According to r²SCAN+rVV10, Al2Mg2Se4S (space group #164) has a density of states effective mass for electrons of 0.49 m0, a 300 K effective density of conduction-band states NC of 8.6e+18 cm^-3, an energy separation between the two lowest conduction bands of 0.08 eV, an effective mass (holes) of 1.6 m0, a DOS effective mass m*_DOS (holes) of 3.4 m0 and an effective valence band density of states (300 K) of 1.5e+20 cm^-3.
At the r²SCAN+rVV10 level, C2H10Ga2Ge4N2O12 (space group #2) shows a density of states effective mass for electrons of 0.57 m0, a 300 K effective density of conduction-band states NC of 1.1e+19 cm^-3, an energy separation between the two lowest conduction bands of 2.52 eV, an effective mass (holes) of 12 m0, a DOS effective mass m*_DOS (holes) of 12 m0 and an effective valence band density of states (300 K) of 1e+21 cm^-3.
At the r2SCAN meta-GGA level, AgSr3F7 (space group #63) shows a density of states effective mass for electrons of 0.69 m0, a 300 K effective density of conduction-band states NC of 1.4e+19 cm^-3, an energy separation between the two lowest conduction bands of 1.59 eV, an effective mass (holes) of 6.0 m0, a DOS effective mass m*_DOS (holes) of 14 m0 and an effective valence band density of states (300 K) of 1.2e+21 cm^-3.
At the r²SCAN+rVV10 level, C6H8KN5O2 (space group C2/c) shows a density of states effective mass for electrons of 11 m0, a 300 K effective density of conduction-band states NC of 9.6e+20 cm^-3, an energy separation between the two lowest conduction bands of 0.00 eV, an effective mass (holes) of 16 m0, a DOS effective mass m*_DOS (holes) of 13 m0 and an effective valence band density of states (300 K) of 1.2e+21 cm^-3.
At the r²SCAN+rVV10 level, Ca2TlCs2Cl7 (space group #139) shows a density of states effective mass for electrons of 1.0 m0, a 300 K effective density of conduction-band states NC of 2.5e+19 cm^-3, an energy separation between the two lowest conduction bands of 0.78 eV, an effective mass (holes) of 4.8 m0, a DOS effective mass m*_DOS (holes) of 10 m0 and an effective valence band density of states (300 K) of 8.2e+20 cm^-3.
At the r2SCAN meta-GGA level, PdNa4P2S8 (space group #2) shows a density of states effective mass for electrons of 5.2 m0, a 300 K effective density of conduction-band states NC of 2.9e+20 cm^-3, an energy separation between the two lowest conduction bands of 1.27 eV, an effective mass (holes) of 2.1 m0, a DOS effective mass m*_DOS (holes) of 4.0 m0 and an effective valence band density of states (300 K) of 2e+20 cm^-3.
At the r²SCAN+rVV10 level, HgAg2SiTe2Se2 (space group #42) shows a density of states effective mass for electrons of 0.092 m0, a 300 K effective density of conduction-band states NC of 7e+17 cm^-3, an energy separation between the two lowest conduction bands of 1.47 eV, an effective mass (holes) of 0.58 m0, a DOS effective mass m*_DOS (holes) of 0.99 m0 and an effective valence band density of states (300 K) of 2.5e+19 cm^-3.
According to r²SCAN+rVV10, Sr2LiNaBr6 (space group #146) has a density of states effective mass for electrons of 0.35 m0, a 300 K effective density of conduction-band states NC of 5.2e+18 cm^-3, an energy separation between the two lowest conduction bands of 1.26 eV, an effective mass (holes) of 3.9 m0, a DOS effective mass m*_DOS (holes) of 3.8 m0 and an effective valence band density of states (300 K) of 1.9e+20 cm^-3.
According to r²SCAN+rVV10, GdAtCl2 (space group C2/m) has a density of states effective mass for electrons of 47 m0, a 300 K effective density of conduction-band states NC of 8.1e+21 cm^-3, a ΔE to next CB (same spin) of 0.02 eV, an effective mass (holes) of 5.8 m0, a hole effective mass parallel to the layers of 12 m0 and a DOS effective mass m*_DOS (holes) of 7.7 m0.
At the r2SCAN meta-GGA level, Ti2Eu2O7 (space group #227) shows a density of states effective mass for electrons of 4.2 m0, a 300 K effective density of conduction-band states NC of 2.2e+20 cm^-3, a ΔE to next CB (same spin) of 0.04 eV, an absolute energy difference between the majority- and minority-spin conduction band edges of 2.43 eV, an effective mass (holes) of 7.0 m0 and a DOS effective mass m*_DOS (holes) of 6.8 m0.
At the r2SCAN meta-GGA level, Na2MgCdCl6 (space group R3) shows a density of states effective mass for electrons of 0.52 m0, a 300 K effective density of conduction-band states NC of 9.5e+18 cm^-3, an energy separation between the two lowest conduction bands of 2.82 eV, an effective mass (holes) of 4.7 m0, a DOS effective mass m*_DOS (holes) of 10 m0 and an effective valence band density of states (300 K) of 8.5e+20 cm^-3.
At the r²SCAN+rVV10 level, NpY3Cs4Te8 (space group #166) shows a density of states effective mass for electrons of 0.59 m0, a 300 K effective density of conduction-band states NC of 1.1e+19 cm^-3, a ΔE to next CB (same spin) of 0.00 eV, an absolute energy difference between the majority- and minority-spin conduction band edges of 0.09 eV, an effective mass (holes) of 0.92 m0 and a DOS effective mass m*_DOS (holes) of 0.63 m0.